DFT results

1. Ni4IrPd3 in No. 139: r²SCAN reflectivity at 450 nm 65 %, reflectivity at 550 nm 70 %, reflectivity at 633 nm 73 %, reflectivity at 650 nm 73 %